First-principles data

Q: What does DFT-r2SCAN give for orthorhombic CoGeOSe (space group Pca21)?
A: The separation of the two highest valence bands in the VBM spin channel is 0.00 eV.

Q: What does r2SCAN+U give for monoclinic ScFeBa2O5 (space group P21/m)?
A: The separation of the two highest valence bands in the VBM spin channel is 0.05 eV.